DFT (r2SCAN) predicts that orthorhombic Cs$_{2}$SnBrCl$_{3}$I$_{2}$ (space group No. 42) has a unit cell volume (Z = 4) of 1356 Å³.
TM gives HfMnFeP2 (space group F222) a cell volume of 250.7 Å³ and a number of formula units Z of 4.
PBE+D3(BJ) predicts that orthorhombic AlB$_{3}$P$_{4}$ (space group No. 44) has a cell volume V (16 atoms) of 268.0 Å³.
MACE-MPA-0 (machine-learned potential) predicts that trigonal K$_{2}$TeO$_{3}$ (space group No. 147) has a unit cell volume (12 atoms) of 253.5 Å³.
r2SCAN+U predicts that rhombohedral YMoO$_{3}$ (space group No. 161) has a unit-cell volume (hexagonal axes, Z = 6) of 390.9 Å³ and a volume per atom of 13.03 Å³.
DFT (PBEsol) predicts that monoclinic KNa$_{2}$TlBrCl$_{3}$ (space group No. 6) has a cell volume (8 atoms) of 219.1 Å³.
DFT (PBE) predicts that monoclinic Ge$_{3}$Sn$_{2}$SiN$_{8}$ (space group No. 6) has a volume of the conventional unit cell (14 atoms) of 191.0 Å³.
EAM (force field) gives dhcp Cu a unit cell volume (4 atoms) of 47.12 Å³.